Calculated properties

Ba3SrBiO6 (R-3)
functional: DFT (r2SCAN)
band gap pressure coefficient: -3.5 meV/GPa
computed band gap volume deformation potential: 0.27 eV
computed derivative of the smallest direct gap with respect to ln V: -0.09 eV
bulk modulus (K): 77.6 GPa

lanthanum beryllium scandium sulfide (La<sub>3</sub>BeScS<sub>7</sub>) (P6<sub>3</sub>)
functional: DFT (r2SCAN)
m<sub>e</sub>* (DOS): 4.5 m0
electron effective density of states (Nc) at 300 K: 2.4e+20 cm^-3
energy separation to the next conduction band: 0.99 eV
m<sub>h</sub>*: 1.1 m0
density of states effective mass of holes: 1.9 m0
VB effective density of states at 300 K: 6.4e+19 cm^-3